Computed values

Calculations on Ti₂VCl₆ [C2/m] with r2SCAN+U+rVV10 yield a nearest neighbours (V–Cl) of 2.50 Å and a nearest neighbours (Ti–Cl) of 2.55 Å.
With DFT (r2SCAN), we obtain for BaAgIn2Sn [Imm2] a nearest neighbours (Ag–In) of 2.87 Å, a nearest neighbours (In–Sn) of 2.88 Å, a nearest neighbours (In–In) of 2.89 Å and a nearest neighbours (Ba–Sn) of 3.70 Å.
With r2SCAN+U, we obtain for Li5Ni4FeO10 [C2/m] a nearest neighbours (Ni–O) of 1.90 Å, a nearest neighbours (Fe–O) of 2.00 Å and a nearest neighbours (Li–O) of 2.06 Å.
With DFT (r2SCAN), we obtain for KEu(NH₂)₃ [P2₁/c] a nearest neighbours (N–H) of 1.02 Å, a nearest neighbours (Eu–N) of 2.56 Å and a nearest neighbours (K–N) of 2.97 Å.
Calculations on Hf₂TaFe₃ [P4/mmm] with DFT (r2SCAN) yield a nearest neighbours (Ta–Fe) of 2.64 Å and a nearest neighbours (Hf–Fe) of 2.70 Å.
Calculations on HfZn₃ [P6₃/mmc] with DFT (r2SCAN) yield a nearest neighbours (Zn–Zn) of 2.68 Å and a nearest neighbours (Hf–Zn) of 2.78 Å.
With DFT (r2SCAN), we obtain for PbCu3TeO7 [Pnma] a nearest neighbours (Cu–O) of 1.87 Å, a nearest neighbours (Te–O) of 1.88 Å and a nearest neighbours (Pb–O) of 2.43 Å.
With DFT (r2SCAN), we obtain for Ce₂TaS₆ [P2₁/c] a nearest neighbours (Ta–S) of 2.43 Å and a nearest neighbours (Ce–S) of 2.76 Å.
With DFT (r2SCAN), we obtain for Ni₆Ga₂B [Fm3̄m] a nearest neighbours (Ni–B) of 1.89 Å and a nearest neighbours (Ni–Ga) of 2.58 Å.
Calculations on C8H5NO5 [P21/c] with r2SCAN+rVV10 yield a nearest neighbours (C–H) of 1.08 Å, a nearest neighbours (C–O) of 1.22 Å, a nearest neighbours (O–N) of 1.23 Å and a nearest neighbours (C–C) of 1.37 Å.
Calculations on FrNpBr₆ [R3̄m] with r2SCAN+rVV10 yield a nearest neighbours (Np–Br) of 2.68 Å and a nearest neighbours (Fr–Br) of 3.85 Å.
Calculations on silver fluoborate [Pnma] with DFT (r2SCAN) yield a nearest neighbours (B–F) of 1.39 Å and a nearest neighbours (Ag–F) of 2.53 Å.
Calculations on Nb₂CTeS [P3m1] with r2SCAN+rVV10 yield a nearest neighbours (Nb–C) of 2.22 Å, a nearest neighbours (Nb–S) of 2.50 Å and a nearest neighbours (Nb–Te) of 2.85 Å.
With DFT (r2SCAN), we obtain for Pr₂Al₃Ge₄ [Cmce] a nearest neighbours (Al–Ge) of 2.52 Å and a nearest neighbours (Pr–Ge) of 3.11 Å.
With DFT (r2SCAN), we obtain for NaAu(SO4)2 [P21/c] a nearest neighbours (S–O) of 1.43 Å, a nearest neighbours (Au–O) of 2.00 Å and a nearest neighbours (Na–O) of 2.28 Å.
Calculations on CaPd2GaGe [P4/nmm] with DFT (r2SCAN) yield a nearest neighbours (Pd–Ge) of 2.47 Å, a nearest neighbours (Pd–Ga) of 2.55 Å and a nearest neighbours (Ca–Ge) of 3.23 Å.
Calculations on CaInP [P4/nmm] with r2SCAN+rVV10 yield a nearest neighbours (In–P) of 2.45 Å and a nearest neighbours (Ca–P) of 2.89 Å.
Calculations on Y4CTe3 [Cmmm] with r2SCAN+rVV10 yield a nearest neighbours (Y–C) of 2.49 Å and a nearest neighbours (Y–Te) of 2.99 Å.
With r2SCAN+rVV10, we obtain for K₃Na₃MgBr₈ [R3̄m] a nearest neighbours (Mg–Br) of 2.72 Å, a nearest neighbours (Na–Br) of 2.96 Å and a nearest neighbours (K–Br) of 3.21 Å.
Calculations on sodium astatide [Fm3̄m] with r2SCAN+rVV10 yield a nearest neighbours (Na–At) of 3.29 Å.
Calculations on La₄NiGa [C2/c] with DFT (r2SCAN) yield a nearest neighbours (La–Ni) of 2.69 Å and a nearest neighbours (La–Ga) of 3.16 Å.
Calculations on NaGa₃Te₅ [R32] with r2SCAN+rVV10 yield a nearest neighbours (Ga–Te) of 2.60 Å and a nearest neighbours (Na–Te) of 3.21 Å.
Calculations on RhAuZn₂ [P4/mmm] with DFT (r2SCAN) yield a nearest neighbours (Au–Zn) of 2.67 Å and a nearest neighbours (Rh–Zn) of 2.67 Å.
Calculations on SmNiC₂ [Amm2] with DFT (r2SCAN) yield a nearest neighbours (C–C) of 1.36 Å, a nearest neighbours (Ni–C) of 1.95 Å and a nearest neighbours (Sm–C) of 2.70 Å.